First-principles data

orthorhombic S$_4$SiSr$_2$ in Pnma, No. 62 by r²SCAN => electron occupation of the 3p subshell per silicon atom 2.2, electron occupation of the 3p subshell per sulfur atom 5.1, sulfur 3p band centre (filled states only, valence band top at zero) -1.94 eV
NaAg5Cl12 in P-1 by r²SCAN+rVV10 => electron occupation of the 4d subshell per silver atom 9.5, silver 4d band centre (filled states only, valence band top at zero) -3.53 eV, electron occupation of the 3p subshell per chlorine atom 5.4, chlorine 3p band centre (filled states only, valence band top at zero) -2.41 eV